Computed values

[r2SCAN] C6 Co1 N6 Pr1 (space group P6₃/mmc): rms displacement at 298 K (N, c) = 0.165 Å, rms displacement at 298 K (N, perpendicular to c) = 0.191 Å